Compound; Space group; Case; Method; Remark; Result
Sb4Se3Te3; Immm; (010) surface, 6.0 Å film; DFT-PBEsol; doubtful; density of states within about 0.2 eV of the Fermi level 0.769 states/eV per atom
NbNi2; I4/mmm; -; DFT (LDA); -; "density of states within about 0.2 eV of the Fermi level 0.597 states/eV per atom; mean Fermi velocity 3.411 10⁵ m/s"
Cu2InBi; Pmm2; -; DFT-HSE06; -; "density of states within about 0.2 eV of the Fermi level 0.260 states/eV per atom; mean Fermi velocity 11.12 10⁵ m/s"
Y2TeSe3; P-4m2; -; DFT-HSE06; -; density of states within about 0.2 eV of the Fermi level 0.152 states/eV per atom